r2SCAN meta-GGA run on hexagonal SrFe₂Rh₃ [P6/mmm, #191] finished: magnetisation = 0.90 T, spin polarisation at Fermi level = 21 %
r2SCAN+SOC run on Ta2O5 [Pmma], holes finished: highest power factor over relaxation time (300 K) = 7.0 ×10¹⁰ W/(m K² s), highest power factor over relaxation time (600 K) = 19 ×10¹⁰ W/(m K² s), highest power factor over relaxation time (900 K) = 32 ×10¹⁰ W/(m K² s)